Calculated properties

Crystal	Space group	System	Theory	Remark	Result
Al4N2PAs	P-42m	-	r2SCAN meta-GGA	-	density 3.301 g/cm³; mean distance to the nearest neighbour 2.076 Å; lattice constant a 4.964 Å; lattice constant c 4.937 Å; mean distance from the Al site to its 4 nearest neighbours 2.159 Å
α-aluminium oxide	R-3c	N–N defect pair (N_O–N_O)	HSE06 hybrid DFT	N_O–N_O(+4) may not be converged; the host may rearrange around N_O–N_O(+4)	binding energy (positive if they attract) (N_O(+2) + N_O(+2) → N_O–N_O(+4)) 2.26 eV
ZrMnSi2	Pbam	neutral vacancy on the Si sublattice (V_Si), Wyckoff site 4h, x = 0.04, y = 0.62, z = 0.5, silicon-rich growth	r2SCAN meta-GGA	-	formation energy 2.10 eV
ZnNiMnO(PO4)2	Pnma	-	r²SCAN+U	-	electron density of states mass 2.6 m_e; effective density of conduction states at 300 K 1e+20 per cm³; distance to the next conduction band of its spin 0.00 eV; distance to the conduction bottom of the other spin 1.19 eV; hole mass 7.9 m_e; hole density of states mass 6.0 m_e
TiSe5	Cmcm	p-type carriers	r²SCAN with spin–orbit coupling	The undoped crystal's own electrons and holes change the coefficient by 10 μV/K or more up to 10¹⁹ per cm³ at 300 K, up to 10¹⁹ at 600 K and up to 10²⁰ at 900 K, and the second set's often at heavier doping and lower temperature too. Those values, of which some even have their sign reversed, hang on the gap, and on giving electrons and holes the same relaxation time. r2SCAN usually makes a gap too narrow	Seebeck coefficient at 900 K (doping 1e+19 per cm³) 15 μV/K; Seebeck coefficient at 900 K (doping 1e+20 per cm³) 86 μV/K
Ag3CuBr8	R-3m	at a pressure of 2 GPa	AM05	-	calculated band gap 0.00 eV
Na9U3Si4O20F2	P2/m	-	HSE06 hybrid DFT	-	sizes of the largest moments within atomic spheres (U) 0.78 μB
CaIrSb	Pnma	-	r2SCAN meta-GGA	-	absorption of a small sphere in water (400 to 700 nm) 23 μm²/μm³; absorption of a small sphere in water (700 to 1350 nm) 7.0 μm²/μm³
Zr2TiNi2Pd2As4	Pm	-	r2SCAN meta-GGA	-	states at the Fermi level 0.12 per eV per atom
Y5Ir2Au	I4/mcm	-	r2SCAN meta-GGA	-	plasma frequency 2.07 eV; rms Fermi velocity 2.59 ×10⁵ m/s; resistivity times mean free path 31.9 ×10⁻¹⁶ Ω m²; lowest plasma frequency 1.87 eV; highest plasma frequency 2.17 eV; resistivity times mean free path along best axis 29.6 ×10⁻¹⁶ Ω m²
Cd5Hg2Se7	R3m	-	r2SCAN meta-GGA	-	volume 29.1 Å³ per atom
W2CrIr9	P4/mmm	-	r2SCAN meta-GGA	-	states at Fermi level with spin-orbit coupling 0.51 per eV per atom; cohesive energy with spin-orbit coupling 6.66 eV/atom
InTiS2	P3m1	-	r²SCAN+rVV10	-	volume 20.8 Å³ per atom
MnTl12	Im-3	-	DFT (PBEsol)	-	density 11.66 g/cm³; mean distance to the nearest neighbour 3.205 Å; lattice constant a 8.938 Å; mean distance from the Tl site to its 11 nearest neighbours 3.341 Å
tribarium tungstate	P-1	-	r2SCAN meta-GGA	-	highest phonon frequency 797 cm-1; highest longitudinal phonon frequency at gamma 797 cm-1; mean phonon frequency 272 cm-1; Debye temperature of the mean phonon frequency 521 K; widest phonon gap 93 cm-1; zero point energy 50.5 meV/atom
NdNi2As2	P4/nmm	-	r2SCAN meta-GGA	-	permittivity at 633 nm (ε1) 2.6; permittivity at 633 nm (ε2) 17